First-principles data

rock-salt CoO in Fm-3m
functional: PBE0
theoretical band-gap energy: 4.3 eV

LaO6PdSb in P312, trigonal, negative charge carriers (e⁻)
functional: HSE06 + spin-orbit coupling
thermopower at 900 K for a doping level of 1e+18 cm⁻³: -805 uV/K
thermopower at 900 K for a doping level of 1e+19 cm⁻³: -607 uV/K
thermopower at 900 K for a doping level of 1e+20 cm⁻³: -409 uV/K
thermopower at 900 K for a doping level of 1e+21 cm⁻³: -214 uV/K

CoNbTe2 in P3m1, trigonal
functional: r²SCAN+rVV10
effective mass of holes in the a–b plane: 2.3 m_e
hole effective mass along the c axis: 1.7 m_e

SrSeO3 in P21/m, O vacancy, site 2e at 0.83 0.25 0.89, in the growth that favours it most
functional: r²SCAN with HSE06 band edges
remark: further charges may be stable
midgap formation energy: 1.05 eV